Calculated properties

Al4SbP3 (P-43m) was studied in PBEsol, where its cell volume equals 179.0 Å³ and its number of formula units Z equals 1.